Calculated properties

r²SCAN run on hexagonal Gd2OSeF2 [P63/m] finished: stiffness matrix element C11 = 149 GPa, stiffness matrix element C12 = 56.4 GPa, stiffness matrix element C13 = 60.0 GPa, stiffness matrix element C33 = 197 GPa, stiffness matrix element C44 = 51.3 GPa
r²SCAN run on orthorhombic SrCaZn3 [Cmcm] finished: stiffness matrix element C44 = 12.8 GPa, stiffness matrix element C55 = 22.7 GPa, stiffness matrix element C66 = 19.2 GPa
r²SCAN run on tetragonal Ba2YO3F [P4/nmm] finished: stiffness matrix element C11 = 135 GPa, stiffness matrix element C12 = 52.6 GPa, stiffness matrix element C13 = 57.0 GPa, stiffness matrix element C33 = 147 GPa, stiffness matrix element C44 = 28.8 GPa, stiffness matrix element C66 = 45.7 GPa
r²SCAN run on monoclinic Ba3Sr7In4 [C2/m] finished: stiffness matrix element C44 = 11.2 GPa, stiffness matrix element C55 = 5.5 GPa, stiffness matrix element C66 = 11.4 GPa, stiffness matrix element C15 = -5.3 GPa, stiffness matrix element C25 = 1.2 GPa, stiffness matrix element C35 = -6.3 GPa
r²SCAN run on MgIrZn [Imma] finished: stiffness matrix element C44 = 89.6 GPa, stiffness matrix element C55 = 80.4 GPa, stiffness matrix element C66 = 50.9 GPa
r²SCAN run on Dy3GaS6 [Cmc21] finished: stiffness matrix element C44 = 26.0 GPa, stiffness matrix element C55 = 28.0 GPa, stiffness matrix element C66 = 26.1 GPa
r²SCAN+rVV10 run on orthorhombic LaMgInTe3 [Cmcm] (remark: elastically unstable) finished: stiffness matrix element C11 = 53.1 GPa, stiffness matrix element C12 = 19.5 GPa, stiffness matrix element C13 = 13.8 GPa, stiffness matrix element C22 = 29.0 GPa, stiffness matrix element C23 = 11.9 GPa, stiffness matrix element C33 = 51.3 GPa
r²SCAN run on RhIr7 [Fm-3m] finished: stiffness matrix element C11 = 608 GPa, stiffness matrix element C12 = 246 GPa, stiffness matrix element C44 = 268 GPa
r²SCAN run on V3CrGa2N2 [P3m1] finished: stiffness matrix element C11 = 295 GPa, stiffness matrix element C12 = 64.0 GPa, stiffness matrix element C13 = 109 GPa, stiffness matrix element C33 = 303 GPa, stiffness matrix element C44 = 128 GPa, stiffness matrix element C14 = 3.7 GPa
r²SCAN run on rhombohedral La2Ag2Zn15 [R-3m] finished: stiffness matrix element C11 = 153 GPa, stiffness matrix element C12 = 61.3 GPa, stiffness matrix element C13 = 52.6 GPa, stiffness matrix element C33 = 150 GPa, stiffness matrix element C44 = 40.2 GPa, stiffness matrix element C14 = -3.4 GPa
r²SCAN run on monoclinic Ca3WO6 [P21/c] finished: stiffness matrix element C46 = -6.2 GPa
r²SCAN+rVV10 run on triclinic C3H8Cl5N2NaO2Os [P-1] finished: stiffness matrix element C24 = 1.0 GPa, stiffness matrix element C25 = -1.3 GPa, stiffness matrix element C26 = -1.9 GPa, stiffness matrix element C34 = -0.1 GPa, stiffness matrix element C35 = -6.1 GPa, stiffness matrix element C36 = -1.1 GPa
r²SCAN run on La3Co2Si3 [P21/m] finished: stiffness matrix element C11 = 129 GPa, stiffness matrix element C12 = 44.9 GPa, stiffness matrix element C13 = 29.3 GPa, stiffness matrix element C22 = 126 GPa, stiffness matrix element C23 = 29.1 GPa, stiffness matrix element C33 = 73.0 GPa
r²SCAN run on Y3Ru2Ge4 [C2/m] finished: stiffness matrix element C11 = 159 GPa, stiffness matrix element C12 = 92.1 GPa, stiffness matrix element C13 = 55.0 GPa, stiffness matrix element C22 = 191 GPa, stiffness matrix element C23 = 62.4 GPa, stiffness matrix element C33 = 223 GPa
r²SCAN+rVV10 run on C4H6O4 [P21/c] finished: stiffness matrix element C44 = 8.3 GPa, stiffness matrix element C55 = 45.5 GPa, stiffness matrix element C66 = 14.3 GPa, stiffness matrix element C15 = -45.4 GPa, stiffness matrix element C25 = 3.2 GPa, stiffness matrix element C35 = -32.5 GPa
r²SCAN run on tetragonal SrCa2Mg2 [P4/mbm] finished: stiffness matrix element C11 = 33.7 GPa, stiffness matrix element C12 = 16.1 GPa, stiffness matrix element C13 = 17.4 GPa, stiffness matrix element C33 = 26.2 GPa, stiffness matrix element C44 = 15.1 GPa, stiffness matrix element C66 = 12.0 GPa